Calculated properties

| compound | symmetry | theory | remark | result |
|---|---|---|---|---|
| Mn2AuAl | Pmmm | WC | another spin order may be lower | net moment 5.82 μB/formula unit |
| Ga$_2$SeS | P6$_3$mc | r2SCAN | - | total magnetic moment 0.00 μB per formula unit |